Calculated properties

* amorphous B0.688N0.312:H (7 at.% H, mass density 3.092 g cm⁻³): r²SCAN+rVV10 (remark: a learned potential made the glass) elastic modulus (E) 597.505 GPa, average CN 4.698, average distance between bonded atoms 1.635 Å, formation energy E_f -0.327 eV atom⁻¹, hydrostatic pressure 26.043 GPa
* Al3MgBa in I-4m2, tetragonal: r²SCAN DOS at the Fermi level 0.35 per eV per atom
* Ca2ScVO6 in P21/c: r²SCAN K_0 175 GPa
* Fm-3m Co2FeGa(111) on P63/mmc BN(0001): r²SCAN+rVV10 with HSE06 band edges (remark: this method failed a lab check: a barrier's change between two metals on one substrate) electron Schottky barrier 1.96 eV, hole Schottky barrier 3.56 eV
* K in Al at 600 K: r²SCAN grain boundary segregation free energy -1.77 eV, grain boundary segregation energy for the lowest-energy site -2.53 eV, solute misfit volume 22.2 Å³
* Mg4B6O13 in I-43m, cubic, hole carriers: r²SCAN+SOC (remark: The holes are so heavy that they may hop rather than move in bands, which the calculation assumes) peak thermoelectric power factor per relaxation time at 300 K 23 ×10¹⁰ W/(m K² s), peak thermoelectric power factor per relaxation time at 600 K 24 ×10¹⁰ W/(m K² s), peak thermoelectric power factor per relaxation time at 900 K 24 ×10¹⁰ W/(m K² s)
* PdCs2Te in Cmcm, orthorhombic: HSE06 calculated band-gap energy 2.1 eV
* ScCo4Ga8 in I4/mmm: r²SCAN Bader volume averaged over Sc sites 11.4 Å³, Bader volume averaged over Co sites 12.8 Å³, Bader volume averaged over Ga sites 14.4 Å³
* CuY2Ge4O12 in P-1, triclinic: r²SCAN single-crystal elastic constant C44 44.3 GPa, single-crystal elastic constant C55 55.5 GPa, single-crystal elastic constant C66 47.9 GPa, single-crystal elastic constant C14 -10.2 GPa, single-crystal elastic constant C15 -2.4 GPa, single-crystal elastic constant C16 -13.4 GPa
* InMnCu2S4 in I-42m, tetragonal, at 300 kelvin: r²SCAN median mean free path of heat-carrying phonons 170 nm, median v_g of heat-carrying phonons 2.3 km s⁻¹, median lifetime of heat-carrying phonons 66 ps
* Fe2CuRbCl8 in C2/m, monoclinic: r²SCAN+U+rVV10 electron effective mass m_n* (density of states) 8.0 m_e, effective density of states in the conduction band at 300 K 5.6e+20 cm⁻³, spacing of the two lowest conduction bands in the spin channel of the CBM 0.00 eV, hole effective mass m_h* 25 m_e, hole density-of-states effective mass 10 m_e, valence-band effective DOS at 300 K 8.1e+20 cm⁻³
* CoSrKBr5 in C2/c, monoclinic: HSE06 calculated direct band gap 4.34 eV
* Ta2RuCo3Ni2 in Cmmm: r²SCAN calculated band-gap energy 0.0 eV
* BiYRb2Se4 in P2/m, monoclinic: r²SCAN+rVV10 shear modulus 23.6 GPa, elastic modulus (E) 59.1 GPa, ν 0.25, D_calc 5.27 g cm⁻³, B 39.8 GPa, elastic anisotropy index Aᵁ 1.0
* Ni4Pr3Ge4 in Immm, orthorhombic: r²SCAN unscreened plasma frequency 3.47 eV, √⟨v_F²⟩ 3.55 ×10⁵ m/s, bulk resistivity × electron mean free path 15.4 ×10⁻¹⁶ Ω m², minimum plasma energy ħω_p 2.89 eV, largest principal value of ω_p 3.75 eV, ρλ product along the best axis 12.8 ×10⁻¹⁶ Ω m²
* ZrSrAs2O8 in C2/m, monoclinic, under 4 GPa: HSE06 calculated band-gap energy 5.6 eV